Simulation summary

Ga2AlB2P5 in Cm by r²SCANh+SOC -> unit-cell volume 329.6 Å³, number of atoms in the cell 20